formula, space group, functional, result
RuCo3NiSi10, Cm, r2SCAN, conventional cell volume 391.0 Å³; number of atoms in the cell 30
Ba3(PO4)2, R-3m, r2SCAN, conventional cell volume (hexagonal axes) 574.9 Å³; number of formula units Z 3
NdCoAs, Pnma, PBE, conventional cell volume 226.2 Å³; number of formula units Z 4; volume per atom 18.85 Å³
LaNi2GaSn, P4/nmm, r2SCAN, conventional cell volume 189.3 Å³; number of atoms in the cell 10
Zr2TiWSi8, C222, PBE, conventional cell volume 364.9 Å³; number of formula units Z 2
LaCuGe, P-6m2, mBEEF, conventional cell volume 65.26 Å³; number of formula units Z 1; volume per atom 21.75 Å³
ZnGa2SeS3, Cm, HSE06, conventional cell volume 306.6 Å³; number of formula units Z 2; volume per atom 21.90 Å³
Na3VS4, P-421c, r2SCAN, conventional cell volume 1439 Å³; number of atoms in the cell 64
Cd3Sn2Te5, C2/m, PET-OMAD-S (machine-learned potential), conventional cell volume (Z = 2) 566.3 Å³
zinc-blende GaSb, F-43m, LDA, conventional cell volume (Z = 4) 220.9 Å³; volume per atom 27.62 Å³
ZrSn2S2Se4, P3m1, MACE-MPA-0+D3(BJ) (machine-learned potential), conventional cell volume (Z = 1) 219.3 Å³
MgHg2WN4, I-42m, r2SCAN, conventional cell volume 240.0 Å³; number of atoms in the cell 16
NiCo2SnO6, P-1, r2SCAN+U+rVV10, conventional cell volume (40 atoms) 420.4 Å³
Hf2RuNi, P4/mmm, r2SCAN, conventional cell volume (4 atoms) 65.47 Å³
CdPbCl6, R-3, PBEsol, conventional cell volume (hexagonal axes) 608.5 Å³; number of atoms in the cell 24; volume per atom 25.35 Å³
Zr4Se5S3, Pm, r2SCAN+rVV10, conventional cell volume 300.3 Å³; number of formula units Z 1
ZrTiO4, I-4m2, rigid-ion Morse (force field), conventional cell volume (12 atoms) 155.0 Å³; volume per atom 12.91 Å³
2H-NbSe2, -, GFN1-xTB (tight binding), conventional cell volume (6 atoms) 106.8 Å³
VSeS, R-3m, r2SCAN+rVV10, conventional cell volume (hexagonal axes) 346.9 Å³; number of formula units Z 6
LuNi4Cu5Zn2, P4/mbm, PBE, conventional cell volume 316.3 Å³; number of atoms in the cell 24
La2TeSeS, P2/m, PET-OMat-S+D3(BJ) (machine-learned potential), conventional cell volume 324.4 Å³; number of atoms in the cell 10; volume per atom 32.44 Å³
MnFe6In4SnO18, P312, r2SCAN+U, conventional cell volume 351.3 Å³; number of formula units Z 1
AlBNSb, R3m, PET-OMAD-S (machine-learned potential), "conventional cell volume (hexagonal axes, Z = 3) 172.5 Å³"
K2VBr4, Cmmm, r2SCAN+U, conventional cell volume (14 atoms) 515.5 Å³